Simulation summary

DFT-r2SCAN gives Nb2CaSr3O9 (P21/c, monoclinic) a gap slope with pressure of 8.7 meV/GPa, a theoretical gap slope with log volume of -1.13 eV, a theoretical least direct gap slope with log volume of -0.89 eV and a hydrostatic bulk modulus of 130 GPa.

DFT-r2SCAN predicts that Re2GdBa3O9 (P63/mmc, hexagonal) has a mean on site force constant (Ba) of 72 N/m, a mean on site force constant (Gd) of 229 N/m, a mean on site force constant (Re) of 606 N/m and a mean on site force constant (O) of 150 N/m.

r²SCAN+rVV10 gives InCaSr2O (P4/mmm, tetragonal) a mean Bader basin volume (Sr) of 20.7 Å³, a mean Bader basin volume (Ca) of 15.9 Å³, a mean Bader basin volume (In) of 56.1 Å³ and a mean Bader basin volume (O) of 17.2 Å³.

DFT-r2SCAN gives HfMgSc6 (P4/mmm, tetragonal) a plasma frequency of 1.67 eV, a rms Fermi velocity of 1.63 ×10⁵ m/s, a resistivity times mean free path of 32.1 ×10⁻¹⁶ Ω m², a lowest plasma frequency of 1.41 eV, a highest plasma frequency of 1.79 eV and a resistivity times mean free path along best axis of 28.3 ×10⁻¹⁶ Ω m².

DFT-HSE06 gives interstitial Cd in zinc-blende CdTe (F-43m) (remark: further charges may be stable) a zero phonon line (hole capture at charge +1) of 1.39 eV, a relaxation energy (hole capture at charge +1) of 0.64 eV, an emission peak if radiative (hole capture at charge +1) of 0.74 eV and an emission width at 300 K (hole capture at charge +1) of 0.43 eV.

PBEsol+DMFT predicts that CrMnO4 (Cmcm) (remark: not the ground state) has a largest lasting moment of a d shell in the paramagnet of 4.629 μB and a largest instantaneous moment of a d shell of 4.672 μB.

DFT-r2SCAN gives the (102) facet of In6IrBa (P4/mmm, tetragonal) a work function of 3.94 eV.

DFT-r2SCAN predicts that InB3P3As (Cm, monoclinic) has a lattice constant a of 12.99 Å, a lattice constant b of 3.441 Å, a lattice constant c of 6.138 Å, a density of 4.243 g/cm³, a mean distance to the nearest neighbour of 2.070 Å and a β of the conventional cell of 116.0 °.